Computed values

r2SCAN+U with the gap of HSE06, with independent particles predicts that Cu2Pd3O8 (P-1) has a film's extinction coefficient k at 248 nm of 2.24 and a film's refractive index n at 248 nm of 2.64.
r2SCAN, with independent particles gives V (No. 229) a film's extinction coefficient k at 248 nm of 3.73 and a film's refractive index n at 248 nm of 1.06.
r2SCAN, with independent particles predicts that Ti4O3N (No. 221) has a film's extinction coefficient k at 248 nm of 0.35 and a film's refractive index n at 248 nm of 1.60.
r2SCAN with the gap of HSE06, with independent particles predicts that orthorhombic perovskite BaUO3 has a film's extinction coefficient k at 248 nm of 0.21 and a film's refractive index n at 248 nm of 2.07.